Computed values

We ran DFT-PBEsol on ordered Sn0.25Si0.75O2 (Immm, #71) and found that its crystallographic density D_x is 5.122 g/cc, its average nearest-neighbor distance is 1.804 Å, its length of lattice vector a is 5.661 Å, its cell length b is 6.058 Å, its length of lattice vector c is 6.257 Å and its mean Sn–neighbor distance (6 nearest neighbors) is 1.998 Å. We ran DFT-r2SCAN on Rh3Tl2Pb (P6/mmm) and found that its crystallographic density D_x is 12.32 g/cc, its energy of cohesion is 3.95 eV per atom and its DOS at the Fermi level is 0.43 per eV per atom. When Co2 O4 V1 (R3m, #160) is calculated with DFT-r2SCAN, the crystallographic density D_x is 5.38 g/cc, the energy of cohesion is 5.40 eV per atom and the DOS at the Fermi level is 0.346 per eV per atom. We ran DFT-r2SCAN on Al1 Be1 Rh1 (P4/nmm, #129) and found that its crystallographic density D_x is 6.41 g/cc, its energy of cohesion is 4.92 eV per atom and its DOS at the Fermi level is 0.212 per eV per atom. We ran r²SCAN+U on Mn2V4O13 (C2) and found that its crystallographic density D_x is 2.12 g/cc and its formation energy with respect to competing phases is 46 meV/atom. We ran r²SCAN+U on Mn1 O3 Tc1 (P-1, #2) and found that its crystallographic density D_x is 5.94 g/cc. When Rb2PbHgBr6 (Fm-3m) is calculated with r²SCAN+rVV10, the crystallographic density D_x is 4.78 g/cc, the formation energy with respect to competing phases is 70 meV/atom and the energy of cohesion is 2.68 eV per atom. When Fe3 Li3 O12 Te2 (P1, #1) is calculated with DFT-r2SCAN, the crystallographic density D_x is 4.99 g/cc, the formation energy with respect to competing phases is 23 meV/atom and the energy of cohesion is 4.47 eV per atom. We ran DFT-r2SCAN on Mg1 O7 Re1 V1 (P21, #4) and found that its crystallographic density D_x is 3.63 g/cc, its formation energy with respect to competing phases is 112 meV/atom and its energy of cohesion is 5.60 eV per atom. We ran DFT-r2SCAN on K1 Li2 P1 S4 (I-42m, #121) and found that its crystallographic density D_x is 2.05 g/cc, its formation energy with respect to competing phases is -18 meV/atom and its energy of cohesion is 3.53 eV per atom. When CrVO4-type indium phosphate is calculated with DFT-r2SCAN, the crystallographic density D_x is 4.78 g/cc, the formation energy with respect to competing phases is -60 meV/atom and the energy of cohesion is 5.11 eV per atom. In experiments on InPO4 (Cmcm), the density is 4.9 g/cm³. We ran DFT-r2SCAN on CaBi2Al2O7 (R32) and found that its crystallographic density D_x is 5.54 g/cc, its formation energy with respect to competing phases is 80 meV/atom and its energy of cohesion is 5.20 eV per atom. When pyrochlore Lu2Ru2O7 is calculated with DFT-r2SCAN, the crystallographic density D_x is 8.69 g/cc, the formation energy with respect to competing phases is -16 meV/atom and the energy of cohesion is 6.16 eV per atom. When cubic perovskite KBeH3 is calculated with DFT-r2SCAN, the crystallographic density D_x is 1.83 g/cc and the energy of cohesion is 2.37 eV per atom. We ran r²SCAN+rVV10 on As3 Ba1 (C2/m, #12) and found that its crystallographic density D_x is 5.48 g/cc, its formation energy with respect to competing phases is -26 meV/atom, its energy of cohesion is 3.65 eV per atom and its DOS at the Fermi level is 0.06 per eV per atom. When CoP2O6 (C2) is calculated with r²SCAN+U, the crystallographic density D_x is 3.06 g/cc. We ran r²SCAN+U on Co1 O6 Pa2 (P-3m1, #164) and found that its crystallographic density D_x is 9.17 g/cc and its formation energy with respect to competing phases is 55 meV/atom. When F7 Lu2 Rb1 (P63/m, #176) is calculated with DFT-r2SCAN, the crystallographic density D_x is 5.73 g/cc, the formation energy with respect to competing phases is 54 meV/atom and the energy of cohesion is 5.65 eV per atom. We ran DFT-PBEsol on sodium orthoborate (P-1, #2) and found that its crystallographic density D_x is 2.55 g/cc. When O12 Pb2 Th5 (C2/m, #12) (non-spin-polarized) is calculated with r²SCAN+rVV10, the crystallographic density D_x is 9.40 g/cc and the energy of cohesion is 7.33 eV per atom. We ran DFT-r2SCAN on F6 K1 Li1 Si1 (Cmc21, #36) and found that its crystallographic density D_x is 2.81 g/cc, its formation energy with respect to competing phases is 9 meV/atom and its energy of cohesion is 4.77 eV per atom. We ran DFT-r2SCAN on LuSc4N5 (R-3m) and found that its crystallographic density D_x is 6.00 g/cc, its formation energy with respect to competing phases is 15 meV/atom and its energy of cohesion is 6.58 eV per atom. When C1 Si3 (P3m1, #156) is calculated with DFT-PBEsol, the crystallographic density D_x is 2.789 g/cc, the average nearest-neighbor distance is 2.046 Å, the length of lattice vector a is 3.339 Å, the length of lattice vector c is 11.87 Å and the mean bond length between the C site and its 4 nearest neighbours is 1.982 Å. When Co1 La2 O4 (Ibam, #72) is calculated with r²SCAN+U, the crystallographic density D_x is 4.89 g/cc. When Sc2RuIn (P4/mmm) is calculated with DFT-r2SCAN, the crystallographic density D_x is 6.57 g/cc, the formation energy with respect to competing phases is -30 meV/atom, the energy of cohesion is 4.84 eV per atom and the DOS at the Fermi level is 0.31 per eV per atom. We ran DFT-r2SCAN on Be3 N4 W1 (P63mc, #186) and found that its crystallographic density D_x is 6.21 g/cc, its formation energy with respect to competing phases is -11 meV/atom and its energy of cohesion is 5.79 eV per atom. When Ag1 Tb2 Tl1 (P4/mmm, #123) is calculated with DFT-r2SCAN, the crystallographic density D_x is 10.25 g/cc, the formation energy with respect to competing phases is 25 meV/atom and the DOS at the Fermi level is 0.76 per eV per atom. When Mn1 O7 S1 V1 (P21, #4) is calculated with r²SCAN+rVV10, the crystallographic density D_x is 3.33 g/cc, the formation energy with respect to competing phases is 32 meV/atom and the energy of cohesion is 5.11 eV per atom. We ran r²SCAN+rVV10 on Bi2 C2 Zr3 (R-3m, #166) and found that its crystallographic density D_x is 8.58 g/cc, its formation energy with respect to competing phases is -32 meV/atom, its energy of cohesion is 6.31 eV per atom and its DOS at the Fermi level is 0.22 per eV per atom. When Al1 Ba1 N3 Si1 (Cc, #9) is calculated with DFT-r2SCAN, the crystallographic density D_x is 5.09 g/cc, the formation energy with respect to competing phases is 67 meV/atom and the energy of cohesion is 5.50 eV per atom. We ran r²SCAN+U on F8 K3 Ni2 (Pmma, #51) and found that its crystallographic density D_x is 3.36 g/cc and its formation energy with respect to competing phases is 20 meV/atom. When As3 S6 Sb1 (Pc, #7) is calculated with r²SCAN+rVV10, the crystallographic density D_x is 3.49 g/cc, the formation energy with respect to competing phases is 19 meV/atom and the energy of cohesion is 3.23 eV per atom.